ruthenium phosphide (RuP4) (space group C222_1, orthorhombic)
functional: r²SCAN+rVV10
cell volume V: 308.6 Å³
number of atoms in the cell: 20

ordered Ba0.5Sr0.5 (space group Pm-3m, cubic)
functional: r2SCAN meta-GGA
cell volume V (2 atoms): 121.3 Å³

vanadium tin sulfide (VSnS4) (space group I-4, tetragonal)
functional: r2SCAN meta-GGA
cell volume V: 316.5 Å³
number of atoms in the cell: 12

barium aluminum oxide (BaAl2O4) (space group C2, monoclinic)
functional: r2SCAN meta-GGA
cell volume V (Z = 4): 417.1 Å³

potassium zinc cobalt hydride (KZnCoH6) (space group P312, trigonal)
functional: r2SCAN meta-GGA
cell volume V (9 atoms): 95.80 Å³

LaCoH5 (space group Immm)
functional: r2SCAN meta-GGA
cell volume V (14 atoms): 125.4 Å³

NbSnS2 (space group P63/mmc)
functional: PET-OMAD-S (machine-learned potential)
cell volume V (Z = 2): 163.2 Å³

calcium silver arsenide (CaAgAs) (space group P-62m, hexagonal)
functional: DFT (PBEsol)
cell volume V: 185.8 Å³
number of atoms in the cell: 9

YCu2Lu (space group Fm-3m)
functional: DFT (PBE)
cell volume V: 327.2 Å³
number of atoms in the cell: 16

SiGe4C3 (space group I-42m, tetragonal)
functional: SCAN+rVV10
cell volume V: 223.9 Å³
number of atoms in the cell: 16

Zn5S4Se (space group I-4m2, tetragonal)
functional: DFT (PBEsol)
cell volume V: 396.8 Å³
number of formula units Z: 2

Mg-Pd-Cu compound MgPd3Cu2 (space group P-3m1, trigonal)
functional: PET-MAD-S 1.6 (machine-learned potential)
cell volume V (Z = 1): 83.70 Å³

NaScGe2Cl8 (space group P-1, triclinic)
functional: r²SCAN+rVV10
cell volume V (Z = 1): 308.2 Å³

GaAlPSb (space group Pmm2, orthorhombic)
functional: optB88-vdW
cell volume V: 101.2 Å³
number of formula units Z: 1

Ti4PdAg (space group Cmmm)
functional: DFT (PBEsol)
cell volume V: 193.2 Å³
number of atoms in the cell: 12

chernovite-(Y) (YAsO4)
functional: DFT-LDA
cell volume V: 303.1 Å³
number of formula units Z: 4
volume per atom: 12.63 Å³